First-principles data

SeO₂ (selenium dioxide) (P2₁2₁2₁), hole transport
functional: HSE06+SOC
remark: The holes are so heavy that they may hop rather than move in bands, which the calculation assumes
Seebeck coefficient at 900 K and a carrier concentration of 1e+18 cm⁻³: 875 μV K⁻¹
Seebeck coefficient at 900 K and a carrier concentration of 1e+19 cm⁻³: 677 μV K⁻¹
Seebeck coefficient at 900 K and a carrier concentration of 1e+20 cm⁻³: 478 μV K⁻¹
Seebeck coefficient at 900 K and a carrier concentration of 1e+21 cm⁻³: 278 μV K⁻¹

Sr2Ir3PdSb4 (P-4m2)
functional: DFT (r2SCAN)
formation energy per atom: -0.66 eV/atom

Al₃N₄Y (Pm3̄m)
functional: hybrid DFT (HSE06)
calculated bandgap energy: 2.83 eV

α-tellurium dioxide (P4₁2₁2), hole transport
functional: HSE06+SOC
max. power factor/τ (T = 300 K): 22 ×10¹⁰ W/(m K² s)
max. power factor/τ (T = 600 K): 41 ×10¹⁰ W/(m K² s)
max. power factor/τ (T = 900 K): 51 ×10¹⁰ W/(m K² s)

CuFO₂ (C222₁), temperature: 300 K
functional: r²SCAN+rVV10
median mean free path of heat-carrying phonons: 22 nm
median vg (heat carriers): 3.3 km/s
median lifetime of heat-carrying phonons: 6.6 ps

Ba₃O₉Rh₂ (R3̄c)
functional: DFT (r2SCAN)
second-order elastic constant C11: 158 GPa
second-order elastic constant C12: 64.5 GPa
second-order elastic constant C13: 43.0 GPa
second-order elastic constant C33: 118 GPa
second-order elastic constant C44: 23.3 GPa
second-order elastic constant C14: -0.8 GPa

AgInSe2O8 (C2/m)
functional: DFT (PBEsol)
remark: doubtful
static relative permittivity: 9.4

largely disordered IrLu gate on a-Al₂O₃, with 2 interfacial O atoms per nm²
functional: DFT (r2SCAN)
remark: a learned potential made the glass; this method failed its lab check
effective gate work function φm,eff: 3.488 eV

Ge₂RhSr (Cmcm)
functional: DFT (r2SCAN)
incompressibility: 85 GPa

GePb₂SnTe₄ (P1)
functional: hybrid DFT (HSE06)
V/N: 32.5 Å^3/atom

InMg₂O₆Ta (R3)
functional: DFT (r2SCAN)
convex hull distance ΔE_hull: 21 meV per atom
cohesion energy: 5.85 eV/atom
density: 6.53 g/cc
formation energy with SOC: -2.763 eV/atom

AgGa₂In (C2/m)
functional: DFT (r2SCAN)
(ρλ)_max (worst transport axis): 11.3 ×10⁻¹⁶ Ω m²

GeNiPt₅Si₂ (100) (I4̄m2), thickness t = 3.9 Å
functional: PET-OMat-S (machine-learned potential)
surface formation energy: 1.24 J/m²

Al₁₀Ba₃O₂₀Pd (C2/m)
functional: hybrid DFT (HSE06)
optical permittivity ε_opt: 3.18
RI: 1.78
optical anisotropy Δn: 0.059
reflectivity below the band gap: 0.079
αe: 42.5 Å³ per formula unit

Bi₂InLa (P4/mmm)
functional: r²SCAN+rVV10
DOS at EF with SOC: 0.49 per eV per atom

NiPtRh₂ (P4/mmm)
functional: DFT (r2SCAN)
σ_abs/V for a small spherical nanoparticle in water at λ = 400–700 nm: 8.6 μm²/μm³
σ_abs/V for a small spherical nanoparticle in water at λ = 700–1350 nm: 2.0 μm²/μm³